Simulation summary

r2SCAN predicts that Ba3F12Sc2 (P4/mbm, tetragonal) has a shear modulus of 30 GPa and a tensile modulus of 77 GPa.

r²SCAN+rVV10 predicts that Pt2S3Se (C2/m, monoclinic) has a shear modulus of 24.4 GPa, a tensile modulus of 61.8 GPa, a Poisson's coefficient ν of 0.27, a mass density of 7.56 g/cm^3, an inverse volume compressibility of 29.1 GPa and a universal anisotropy index A^U of 7.1.

r2SCAN gives Pt3Si (Pnma, orthorhombic) a shear modulus of 49 GPa and a tensile modulus of 136 GPa.

r²SCAN+rVV10 gives Pb2SeTe (R-3m, rhombohedral) a shear modulus of 29 GPa and a tensile modulus of 72 GPa.

r2SCAN gives FeGa2Ni9 (P4/mmm, tetragonal) a shear modulus of 99 GPa and a tensile modulus of 256 GPa.

r2SCAN predicts that ScNi6Si4 (P-6m2) has a shear modulus of 79 GPa and a tensile modulus of 207 GPa.

r2SCAN predicts that Ca2Ni15Zn2 (R-3m, rhombohedral) has a shear modulus of 71.2 GPa, a tensile modulus of 184 GPa, a Poisson's coefficient ν of 0.29, a mass density of 7.59 g/cm^3, an inverse volume compressibility of 147 GPa and a universal anisotropy index A^U of 0.11.

r2SCAN predicts that O3Sr2Zn (Pnma, orthorhombic) has a shear modulus of 53.2 GPa, a tensile modulus of 135 GPa, a Poisson's coefficient ν of 0.27, a mass density of 5.47 g/cm^3, an inverse volume compressibility of 96.0 GPa and a universal anisotropy index A^U of 0.10.

r2SCAN predicts that Au6LaZn6 (Immm, orthorhombic) has a shear modulus of 19.2 GPa, a tensile modulus of 54.4 GPa, a Poisson's coefficient ν of 0.42, a mass density of 12.7 g/cm^3, an inverse volume compressibility of 107 GPa and a universal anisotropy index A^U of 3.7.

r2SCAN gives double perovskite MgNd2O6Ti a shear modulus of 92.5 GPa, a tensile modulus of 234 GPa, a Poisson's coefficient ν of 0.27, a mass density of 6.36 g/cm^3, an inverse volume compressibility of 165 GPa and a universal anisotropy index A^U of 0.17.

r2SCAN predicts that brownmillerite-type Al2Ca2O5 has a shear modulus of 85 GPa and a tensile modulus of 217 GPa.

r2SCAN predicts that BFeMo (Pnma, orthorhombic) has a shear modulus of 166 GPa, a tensile modulus of 412 GPa, a Poisson's coefficient ν of 0.24, a mass density of 8.57 g/cm^3, an inverse volume compressibility of 263 GPa and a universal anisotropy index A^U of 0.35.

r2SCAN predicts that Ti4ZnGa5 (P4/m) has a shear modulus of 79 GPa and a tensile modulus of 194 GPa.

r2SCAN gives GeNiZr (Pnma, orthorhombic) a shear modulus of 90 GPa and a tensile modulus of 228 GPa.

r²SCAN+rVV10 predicts that AgAlFe2Te4 (I-42m, tetragonal) has a shear modulus of 15 GPa and a tensile modulus of 41 GPa.

r2SCAN predicts that BaRhIn3Sn (Pmma) has a shear modulus of 24.4 GPa, a tensile modulus of 62.6 GPa, a Poisson's coefficient ν of 0.28, a mass density of 7.47 g/cm^3, an inverse volume compressibility of 45.7 GPa and a universal anisotropy index A^U of 0.96.

r2SCAN gives CN2OZn2 (P-4m2, tetragonal) a shear modulus of 20 GPa and a tensile modulus of 57 GPa.

r²SCAN+rVV10 gives CaB3O3(OH)5·H2O (P-1, triclinic) a shear modulus of 23.7 GPa, a tensile modulus of 59.6 GPa, a Poisson's coefficient ν of 0.26, a mass density of 2.22 g/cm^3, an inverse volume compressibility of 38.5 GPa and a universal anisotropy index A^U of 1.1. In the lab, it shows a density of 2.116 g/cm³ (meyerhofferite, calculated from X-ray cell).

r²SCAN+rVV10 gives CsDyS2 (R-3m, rhombohedral) a shear modulus of 29.4 GPa, a tensile modulus of 73.3 GPa, a Poisson's coefficient ν of 0.25, a mass density of 5.23 g/cm^3, an inverse volume compressibility of 48.3 GPa and a universal anisotropy index A^U of 0.64.

r2SCAN gives Al3MoPt12 (P4/mmm, tetragonal) a shear modulus of 96.7 GPa, a tensile modulus of 257 GPa, a Poisson's coefficient ν of 0.33, a mass density of 17.6 g/cm^3, an inverse volume compressibility of 251 GPa and a universal anisotropy index A^U of 0.20.

r²SCAN+U gives Cu2In2MnO6Zn (Pc, monoclinic) a shear modulus of 35 GPa and a tensile modulus of 98 GPa.

r2SCAN predicts that Ag7Cr8FeS32Zr8 (Fmm2, orthorhombic) has a shear modulus of 26 GPa and a tensile modulus of 71 GPa.

r2SCAN predicts that In3LaMgRh (Pmma, orthorhombic) has a shear modulus of 39.8 GPa, a tensile modulus of 101 GPa, a Poisson's coefficient ν of 0.27, a mass density of 7.40 g/cm^3, an inverse volume compressibility of 74.8 GPa and a universal anisotropy index A^U of 0.81.

r2SCAN predicts that Ag4La3Sc (P4/mmm, tetragonal) has a shear modulus of 18.5 GPa, a tensile modulus of 50.4 GPa, a Poisson's coefficient ν of 0.36, a mass density of 7.26 g/cm^3, an inverse volume compressibility of 58.8 GPa and a universal anisotropy index A^U of 1.1.

r2SCAN gives NaYMnWO6 (P21) a shear modulus of 61 GPa and a tensile modulus of 159 GPa.

r²SCAN+rVV10 predicts that Ca3Mg2Sb4 (C2/m, monoclinic) has a shear modulus of 22.7 GPa, a tensile modulus of 57.0 GPa, a Poisson's coefficient ν of 0.26, a mass density of 4.22 g/cm^3, an inverse volume compressibility of 38.1 GPa and a universal anisotropy index A^U of 0.79.

r2SCAN gives Ca2Pt6Si (C2/m, monoclinic) a shear modulus of 57.3 GPa, a tensile modulus of 153 GPa, a Poisson's coefficient ν of 0.34, a mass density of 13.4 g/cm^3, an inverse volume compressibility of 157 GPa and a universal anisotropy index A^U of 0.77.

r2SCAN gives CuPd3Sr4 (Pmm2, orthorhombic) a shear modulus of 19.7 GPa, a tensile modulus of 50.6 GPa, a Poisson's coefficient ν of 0.29, a mass density of 5.54 g/cm^3, an inverse volume compressibility of 39.1 GPa and a universal anisotropy index A^U of 0.29.

r2SCAN gives F7LaRh (P21/c, monoclinic) a shear modulus of 22.9 GPa, a tensile modulus of 57.4 GPa, a Poisson's coefficient ν of 0.25, a mass density of 4.42 g/cm^3, an inverse volume compressibility of 35.2 GPa and a universal anisotropy index A^U of 3.7.

r²SCAN+rVV10 gives GaSe2Sn (I4/mcm, tetragonal) a shear modulus of 14.7 GPa, a tensile modulus of 39.2 GPa, a Poisson's coefficient ν of 0.34, a mass density of 5.51 g/cm^3, an inverse volume compressibility of 40.3 GPa and a universal anisotropy index A^U of 1.4.

r2SCAN gives B2Ru2Sm (Fddd, orthorhombic) a shear modulus of 60 GPa and a tensile modulus of 163 GPa.

r²SCAN+U+rVV10 predicts that O7V3 (Pmmn, orthorhombic) has a shear modulus of 45.1 GPa, a tensile modulus of 112 GPa, a Poisson's coefficient ν of 0.25, a mass density of 3.65 g/cm^3, an inverse volume compressibility of 48.7 GPa and a universal anisotropy index A^U of 3.9. Experimentally, O7V3 (C2/c) has a density of 3.61 g/cm³.